DFT results

| Formula | Symmetry | Functional | Result |
|---|---|---|---|
| KAgC₂ | P4₂/mmc | GGA-PBEsol | volume of the unit cell (8 atoms) 191.7 Å³ |
| Pb₂VO₂(SeO₃)₂Cl | P2₁ | GGA-PBEsol | unit-cell volume 435.7 Å³; number of formula units Z 2 |